We ran DFT-r2SCAN on Sc3Zn2Al in Cmmm and found that its L* value is 78, its CIE a* is 1, its color parameter b* is 5 and its CIELAB chroma C* is 5.